Computed values

Compound, Space group, Functional, Distance to the convex hull [meV atom⁻¹], Energy of cohesion [eV/atom], Crystallographic density D_x [g/cm3]
BaCdOSe, P63mc, r2SCAN+rVV10, 0.0, 4.17, 5.73